First-principles data

With r2SCAN, we obtain for hexagonal SbSc (#194) a total spin moment of 0.00 μB/formula unit.

With PBE, we obtain for hexagonal Cd3FeY10 (#194) a total spin moment of 0.00 μB/formula unit.

With PBE0, we obtain for L12-ordered IrMn3 a total spin moment of 4.11 μB/formula unit.

Calculations on cubic AsFeMn2 (#216) with optPBE-vdW (remark: other calculations of this phase find no net moment) yield a total spin moment of 3.00 μB/formula unit.

With PBE, we obtain for CrPd (Cmcm) a total spin moment of 0.00 μB/formula unit.

Calculations on Mn4Si7 (P-4c2) with PBEsol yield a total spin moment of 0.00 μB/formula unit.

Calculations on tetragonal FePt2 (#141) with r2SCAN yield a total spin moment of 4.02 μB/formula unit.

Calculations on monoclinic Cu2Ga2SeTe3 (#5) with r2SCAN+rVV10 yield a total spin moment of 0.00 μB/formula unit.

Calculations on trigonal As3LaLi6 (#157) with r2SCAN yield a total spin moment of 0.00 μB/formula unit.

Calculations on tetragonal MnO5Zn4 (#82) with r2SCAN+U (remark: the magnetic order is undecided) yield a total spin moment of 5.0 μB/formula unit.

With PBE, we obtain for hexagonal Mg3Pd2Y (#191) a total spin moment of 0.00 μB/formula unit.

With r2SCAN+rVV10, we obtain for tetragonal O2S3Th3 (#139) a total spin moment of 0.00 μB/formula unit.